r2SCAN with HSE06 band edges predicts that interstitial Ga in zinc-blende GaAs (F-43m) (remark: further charges may be stable) has a (0/+) thermodynamic transition level below the conduction band edge of 0.01 eV.
r2SCAN with HSE06 band edges predicts that La on Ba's site in Ba3(BO3)P (P63/mmc) (site 2b at 0 0 0.25) (remark: further charges may be stable) has a (0/+) thermodynamic transition level below the conduction band edge of 0.06 eV.
HSE gives manganese replacing gallium in amorphous InGaZnO4 (mean over sites) (remark: this method failed its lab check; a learned potential made the glass) a (+/2+) thermodynamic transition level below the conduction band edge of 2.49 eV, a (0/+) thermodynamic transition level above the valence band edge of 1.37 eV and a (0/+) thermodynamic transition level below the conduction band edge of 1.32 eV.
r2SCAN with HSE06 band edges predicts that nitrogen replacing oxygen (NO) in InGaO3 II (Wyckoff site 2b, x = 0, y = 0, z = 0.25) has a (2+/3+) thermodynamic transition level below the conduction band edge of 2.56 eV, a (-/0) thermodynamic transition level above the valence band edge of 2.77 eV and a (-/0) thermodynamic transition level below the conduction band edge of 0.51 eV.
r2SCAN with HSE06 band edges predicts that an interstitial copper atom (Cu_i) in O12 S3 Sb2 (P21/c) has a (2+/3+) thermodynamic transition level below the conduction band edge of 5.55 eV, a (+/2+) thermodynamic transition level above the valence band edge of 1.88 eV, a (+/2+) thermodynamic transition level below the conduction band edge of 3.70 eV, a (0/+) thermodynamic transition level above the valence band edge of 3.95 eV and a (0/+) thermodynamic transition level below the conduction band edge of 1.63 eV.
r2SCAN with HSE06 band edges predicts that iron replacing aluminum (FeAl) in Al1 Ca3 N3 (P21/c) (remark: further charges may be stable) has a (2+/3+) thermodynamic transition level below the conduction band edge of 3.16 eV, a (+/2+) thermodynamic transition level above the valence band edge of 0.82 eV, a (+/2+) thermodynamic transition level below the conduction band edge of 2.82 eV, a (0/+) thermodynamic transition level above the valence band edge of 1.42 eV and a (0/+) thermodynamic transition level below the conduction band edge of 2.22 eV.
r2SCAN with HSE06 band edges gives nitrogen replacing oxygen (NO) in m-HfO2 (atomic position 4e: 0.43, 0.17, 0.66) a (2+/3+) thermodynamic transition level below the conduction band edge of 4.76 eV, a (-/0) thermodynamic transition level above the valence band edge of 2.10 eV and a (-/0) thermodynamic transition level below the conduction band edge of 3.59 eV.
r2SCAN with HSE06 band edges gives nitrogen replacing oxygen (NO) in Ga2 O4 Sr1 (P21/c) (atomic position 4e: 0.15, 0.24, 0.08) a (2+/3+) thermodynamic transition level below the conduction band edge of 4.58 eV, a (-/0) thermodynamic transition level above the valence band edge of 2.99 eV and a (-/0) thermodynamic transition level below the conduction band edge of 1.95 eV.
DD-RSH-CAM predicts that an interstitial potassium atom (K_i) in rutile SnO2 (P42/mnm) has a (0/+) thermodynamic transition level below the conduction band edge of 0.03 eV.
r2SCAN with HSE06 band edges gives C on O's site in TbPO4 (I41/amd) (remark: further charges may be stable; 4f levels left out) a (2+/4+) thermodynamic transition level below the conduction band edge of 6.50 eV, a (+/2+) thermodynamic transition level above the valence band edge of 1.60 eV, a (+/2+) thermodynamic transition level below the conduction band edge of 6.28 eV, a (0/+) thermodynamic transition level above the valence band edge of 2.34 eV and a (0/+) thermodynamic transition level below the conduction band edge of 5.54 eV.
r2SCAN with HSE06 band edges predicts that Sr vacancy in Sr2InTaO6 (P21/c) has a (+/2+) thermodynamic transition level below the conduction band edge of 5.11 eV, a (2-/-) thermodynamic transition level above the valence band edge of 1.33 eV and a (2-/-) thermodynamic transition level below the conduction band edge of 4.52 eV.
HSE predicts that a bismuth monovacancy (VBi) in Bi2 O6 Se1 (Ccce) (remark: further charges may be stable) has a (+/2+) thermodynamic transition level below the conduction band edge of 2.83 eV, a (3-/+) thermodynamic transition level above the valence band edge of 1.24 eV and a (3-/+) thermodynamic transition level below the conduction band edge of 2.29 eV.
HSE predicts that nitrogen replacing oxygen (NO) in Ag3 B1 O3 (R-3c) has a (0/+) thermodynamic transition level below the conduction band edge of 2.19 eV, a (-/0) thermodynamic transition level above the valence band edge of 1.42 eV and a (-/0) thermodynamic transition level below the conduction band edge of 0.79 eV.
r2SCAN with HSE06 band edges predicts that W vacancy in Ba3W2O9 (R-3c) has a (3+/4+) thermodynamic transition level below the conduction band edge of 4.54 eV, a (2+/3+) thermodynamic transition level below the conduction band edge of 4.15 eV, a (+/2+) thermodynamic transition level above the valence band edge of 1.31 eV and a (+/2+) thermodynamic transition level below the conduction band edge of 3.70 eV.
DD-RSH-CAM predicts that V on Ho's site in Ho2Si4CN6 (P21/c) (site 4e at 0.16 0.09 0.42) (remark: 4f levels left out) has a (0/+) thermodynamic transition level below the conduction band edge of 4.68 eV, a (-/0) thermodynamic transition level above the valence band edge of 2.65 eV and a (-/0) thermodynamic transition level below the conduction band edge of 2.36 eV.
r2SCAN with HSE06 band edges gives sulfur replacing fluorine (SF) in cuspidine (Ca4Si2O7F2) (atomic position 4e: 0.43, 0.51, 0.6) a (2+/3+) thermodynamic transition level below the conduction band edge of 6.26 eV, a (+/2+) thermodynamic transition level above the valence band edge of 1.48 eV, a (+/2+) thermodynamic transition level below the conduction band edge of 4.97 eV, a (0/+) thermodynamic transition level above the valence band edge of 2.08 eV and a (0/+) thermodynamic transition level below the conduction band edge of 4.38 eV.
r2SCAN with HSE06 band edges predicts that oxygen replacing nitrogen (ON) in N2 S3 Y4 (Pnnm) (remark: further charges may be stable) has a (0/+) thermodynamic transition level below the conduction band edge of 0.05 eV.
r2SCAN with HSE06 band edges gives chlorine replacing oxygen (ClO) in ordered Mg0.25Cd0.75O (Pmmm) (2s site at (0.5, 0, 0.22)) (remark: further charges may be stable) a (0/+) thermodynamic transition level below the conduction band edge of 0.00 eV.
DD-RSH-CAM predicts that a magnesium monovacancy (VMg) in ordered Mg0.5Cd0.5Te0.75Se0.25 (C2) (remark: further charges may be stable) has a (2+/3+) thermodynamic transition level below the conduction band edge of 2.70 eV, a (0/2+) thermodynamic transition level above the valence band edge of 0.76 eV, a (0/2+) thermodynamic transition level below the conduction band edge of 2.11 eV, a (-/0) thermodynamic transition level above the valence band edge of 1.24 eV and a (-/0) thermodynamic transition level below the conduction band edge of 1.64 eV.
r2SCAN with HSE06 band edges predicts that lanthanum replacing strontium (LaSr) in O6 Rh1 Sb1 Sr2 (P21/c) has a (0/+) thermodynamic transition level below the conduction band edge of 0.10 eV.
r2SCAN with HSE06 band edges gives C on O's site in Na4GeO4 (P-1) (site 2i at 0.35 0.85 0.93) a (3+/4+) thermodynamic transition level below the conduction band edge of 3.79 eV, a (0/+) thermodynamic transition level above the valence band edge of 2.67 eV and a (0/+) thermodynamic transition level below the conduction band edge of 1.99 eV.
HSE gives Sn vacancy in Ba2TiSnO6 (Fm-3m) a (+/2+) thermodynamic transition level below the conduction band edge of 3.79 eV.
r2SCAN with HSE06 band edges predicts that a native nitrogen interstitial (N_i) in Ca6 Ga1 N5 (P63/mcm) (remark: further charges may be stable) has a (2+/3+) thermodynamic transition level below the conduction band edge of 1.60 eV, a (+/2+) thermodynamic transition level above the valence band edge of 0.38 eV, a (+/2+) thermodynamic transition level below the conduction band edge of 1.25 eV, a (0/+) thermodynamic transition level above the valence band edge of 1.52 eV and a (0/+) thermodynamic transition level below the conduction band edge of 0.11 eV.